Simulation summary

Calculations on tetragonal PbTiO4 (space group #109) with DFT-r2SCAN yield a hole effective mass in the ab plane of 1.7 m_e and a c-axis hole effective mass of 2.7 m_e. With DFT-PBEsol, we obtain for tetragonal Ta2Ag (space group #129) a lowest zone-center optical phonon frequency (negative if imaginary) of 80.59 1/cm. Calculations on ThGaAl (space group P-6m2) with DFT-r2SCAN yield a magnitude of the Ga quadrupole coupling constant of 2.10 MHz, a highest Ga NQR frequency of 1.05 MHz, a V_zz(Al) of -0.37 ×10²¹ V/m², an Al quadrupolar asymmetry parameter η_Q of 0.00, a magnitude of the Al quadrupole coupling constant of 1.32 MHz and a highest Al NQR frequency of 0.396 MHz. With RPBE, we obtain for the cubic LiLa4Tl3(110) surface (space group #229) (remark: on the LiLa2Tl side of (110), next to La and Li) a dissociation barrier of adsorbed N2 (RPBE) of 0.76 eV and a dissociative chemisorption energy of N2 with fragments on neighbouring sites at the RPBE level of -3.76 eV. With DFT-r2SCAN, we obtain for hexagonal YbRhSn (space group #189) an unscreened Drude plasma frequency ħω_p of 2.48 eV, a lowest bare plasma energy over all polarisations of 2.31 eV, a lowest bulk plasmon energy of 14.40 eV, a Q_LSP (−ε′/ε″) at 633 nm of 0.21, a solar absorptance of an opaque sample of 40 % and a T_lum (film thickness 10 nm) of 29 %. With DFT-r2SCAN, we obtain for tetragonal HfVGe (space group #139) a percent a-axis strain at 1% volumetric strain of 0.37 and an axial strain ε_c (%) at a volume strain of 1% of 0.26. With DFT-r2SCAN, we obtain for an a-Ta2O5 gate dielectric on single-layer MoSe2 (remark: a learned potential made the glass; this method failed its lab check) an insulator mass density ρ of 6.855 g/cm^3 and an insulator ε_∞ of 3.909. With DFT-r2SCAN, we obtain for monoclinic yttrium niobate (YNbO4) (space group #13) a lowest zone-center optical phonon frequency (negative if imaginary) of 138.7 1/cm, a lattice thermal conductivity (κ_xx + κ_yy + κ_zz)/3 at 300 K of 6.999 W m⁻¹ K⁻¹ and a direction-averaged lattice contribution to the thermal conductivity at 300 K with every element isotopically pure of 7.002 W m⁻¹ K⁻¹. Calculations on Fr2YInI6 (space group Fm-3m) with r2SCAN+rVV10 yield a formation energy of -1.44 eV atom⁻¹. Calculations on triclinic V8O15 (space group #2) with DFT-r2SCAN yield a net magnetization of 0.51 T and a DOS spin polarization at E_F of 100 %. Calculations on Ti3TaRh2 (space group P4/mmm) with DFT-r2SCAN yield a calculated electronic band gap E_g with SOC included of 0.00 eV. With DFT-PBEsol, we obtain for Zn5STe4 (space group Imm2) a lowest zone-center optical phonon frequency (negative if imaginary) of 43.41 1/cm.